Computed values

AlGeTe3 in P-31m by r2SCAN+rVV10 -> energy per unit area required to peel a layer from the bulk 17.0 meV/Å²